Calculated properties

Calculations on C16H16Cl4N2O6U in P-1, no. 2 with r²SCAN+rVV10 yield an occupation n_5f per U atom of 2.7, an occupied U 5f band center relative to the valence band maximum of -1.51 eV, an occupation n_2p per C atom of 2.7, an occupied C 2p band center relative to the valence band maximum of -4.79 eV, an occupation n_2p per O atom of 4.5 and an occupied O 2p band center relative to the valence band maximum of -3.08 eV. Calculations on Co3InSn5 in C2/m with r2SCAN yield an average QTAIM atomic volume of Co of 15.2 Å^3, an average QTAIM atomic volume of In of 23.1 Å^3 and an average QTAIM atomic volume of Sn of 25.1 Å^3. Calculations on Li3As in Fm-3m, no. 225 with r2SCAN yield a lowest ω_opt(Γ) (< 0 if imaginary) of 181.9 cm-1. Calculations on β-SbO2 in C2/c (at 300 K) with r2SCAN yield a lattice thermal conductivity along the a axis within a single 100 nm grain of 6.6 W/m-K, a grain-interior phonon thermal conductivity parallel to b at 100 nm grain size of 4.7 W/m-K and a κL ∥ c (within one 100 nm grain) of 6.9 W/m-K. Calculations on the TmNiSn(210) surface in Pnma, no. 62 (spin-restricted) with r²SCAN+rVV10 yield a γ_surf of 1.56 J m⁻². With r2SCAN, we obtain for Hf3Zn3Al in Imm2, no. 44 a volume of 17.6 A^3/atom. With r²SCAN+rVV10 with HSE06 band edges, we obtain for the Te(Sb) defect in KSb in P2_1/c, no. 14 (on the 4e position, fractional coordinates 0.32, 0.6, 0.29) an emission FWHM at 300 K for electron capture in charge state +1 of 0.31 eV. Calculations on MgZn4STe4 in I-4m2, no. 119 ([110] axis strained uniaxially by +1.5%) with SevenNet-0 (machine-learned potential) yield a strain energy Es of 0.576 meV atom⁻¹ and a uniaxial stress (+ tensile, − compressive) of 0.439 GPa. Calculations on B19 TiPt in Pmma, no. 51 with PBE yield a Ti spin magnetic moment ms of 0.00 Bohr magnetons. With LDA, we obtain for the InGaS2(100) surface in P2_1/m, no. 11 (12.7 Å thick layer) a CBM depth below vacuum of 4.20 eV. With HISS+SOC, we obtain for Mg4RhPd2Au in R-3m (+2% uniaxial strain along [0001], other dimensions held) a DOS within ~0.2 eV of EF of 0.348 states/eV per atom, a strain energy Es of 3.599 meV atom⁻¹ and a uniaxial stress (+ tensile, − compressive) of 3.491 GPa. With r²SCAN+rVV10, we obtain for Cs2PdI2Cl2 in Pmm2 an average QTAIM atomic volume of Cs of 38.2 Å^3, an average QTAIM atomic volume of Pd of 25.7 Å^3, an average QTAIM atomic volume of I of 49.1 Å^3 and an average QTAIM atomic volume of Cl of 32.7 Å^3. Calculations on holes in RhNb3(PO4)6 in R3 with r²SCAN+SOC (remark: The undoped crystal's own electrons and holes change the coefficient by 10 μV/K or more up to 10¹⁸ per cm³ at 900 K, and the second set's often at heavier doping and lower temperature too. Those values hang on the gap, and on giving electrons and holes the same relaxation time. r2SCAN usually makes a gap too narrow. HSE06 gives these bands a gap of 3.23 eV; The holes are so heavy that they may hop rather than move in bands, which the calculation assumes) yield a thermopower at 600 K for a doping level of 1e+18 cm⁻³ of 753 μV K⁻¹, a thermopower at 600 K for a doping level of 1e+19 cm⁻³ of 554 μV K⁻¹ and a thermopower at 600 K for a doping level of 1e+20 cm⁻³ of 355 μV K⁻¹. Calculations on Fe2CoGaC in C2/m with r2SCAN yield a total magnetic moment per atom of 0.00 Bohr magnetons per atom. With r²SCAN+U, we obtain for Rb2UBr2Cl4 in C2/m, no. 12 an energy above the ground-state hull of 3 meV atom⁻¹ and a volumetric mass density of 3.78 g/cc. With r²SCAN+U shifted to the HSE06 gap, we obtain for Sr2VO4 in Pna21 a calculated onset–gap separation (E_onset − E_gap) of 0.20 eV, a direct absorption edge (α = 10 μm⁻¹) of 5.62 eV, a direct absorption coefficient at 589 nm of 0.00 per μm and a η_max of an ideal 0.5 μm thick solar cell (direct transitions only) of 4.7 %. With r2SCAN, we obtain for TiV2C in P4/nmm, no. 129 a heat of formation of -0.49 eV/atom. Calculations on K4TlI5 in I4/mmm, no. 139 with r²SCAN+rVV10 yield an occupation n_3p per K atom of 6.0, an occupied K 3p band center relative to the valence band maximum of -13.12 eV, an occupation n_6s per Tl atom of 2.0, an occupied Tl 6s band center relative to the valence band maximum of -4.02 eV, an occupation n_6p per Tl atom of 1.0 and an occupation n_5p per I atom of 5.6. Calculations on TiCoPtZn in F-43m with r2SCAN yield an elastic constant C11 of 236 GPa, an elastic constant C12 of 158 GPa and an elastic constant C44 of 112 GPa. Calculations on CuReCl6 in C2/m, no. 12 with r²SCAN+rVV10 yield a saturation magnetisation μ_0M_s of 0.12 T and a P(EF) of 100 %. With r2SCAN, we obtain for TiP-type ZrP a ρλ product along the least favorable axis of 35.6 ×10⁻¹⁶ Ω m². With r²SCAN+rVV10, we obtain for Rb2PtCl6 in Fm-3m, no. 225 a slope of Eg versus pressure of -96.5 meV/GPa, a calculated band-gap deformation potential dE_g/d ln V of 1.87 eV, a calculated derivative of the smallest direct gap with respect to ln V of 1.87 eV and a bulk modulus B of 19.4 GPa. Calculations on the Sr(Zr)-Ge(Zr) associate in monoclinic ZrO2 with PBE0 yield a pair binding energy (positive = bound) for (Ge(Zr)-Sr(Zr))^{2-} from Ge(Zr)^{0} + Sr(Zr)^{2-} of 0.63 eV and a pair binding energy (positive = bound) for (Ge(Zr)-Sr(Zr))^{4-} from Ge(Zr)^{2-} + Sr(Zr)^{2-} of -0.42 eV. With r²SCAN+rVV10, we obtain for Ba2Cd2As2O in P63/mmc an electron mass m* in the basal (ab) plane of 0.060 m₀ and an electron effective mass along [001] of 0.22 m₀. With r2SCAN, we obtain for NbRu in Pmma a heat of formation of -0.29 eV/atom. Calculations on Mg2InMoO6 in P1, no. 1 with r²SCAN+U yield a total magnetic moment per atom of 0.10 Bohr magnetons per atom. With r²SCAN+rVV10, we obtain for a hexagonal Ta5N6(0001)/hexagonal Zr(0001) stack an ideal work of separation of 2.70 J m⁻², a shortest interfacial contact distance of 2.25 Å and a ΔΦ (film relative to the substrate) of -0.40 eV. With r²SCAN+U, we obtain for Rb3CePu2O9 in Cm, no. 8 an average QTAIM atomic volume of Rb of 22.9 Å^3, an average QTAIM atomic volume of Ce of 16.2 Å^3, an average QTAIM atomic volume of Pu of 14.7 Å^3 and an average QTAIM atomic volume of O of 15.0 Å^3. Calculations on AgPd2Br6 in C2/c, no. 15 with r²SCAN+rVV10 yield an occupation n_4d per Ag atom of 9.7, an occupied Ag 4d band center relative to the valence band maximum of -3.78 eV, an occupation n_4d per Pd atom of 8.9, an occupied Pd 4d band center relative to the valence band maximum of -2.43 eV, an occupation n_4p per Br atom of 5.3 and an occupied Br 4p band center relative to the valence band maximum of -2.87 eV. Calculations on V2O5 in I4/mmm with derived from perturbation theory for the dielectric response (r²SCAN) yield a maximum principal-axis Born charge Z* for V of 15.04 e and a greatest of the three principal refractive indices of 3.18. With r2SCAN, we obtain for PdPt2Sb2 in R-3m a volume of 19.9 A^3/atom. Calculations on the H(i) defect in GaAlO3 in R32, no. 155 with r²SCAN with HSE06 band edges yield a transition level ε(1+/1-) measured from the VBM of 5.12 eV and a transition level ε(1+/1-) measured down from the CBM of 0.91 eV.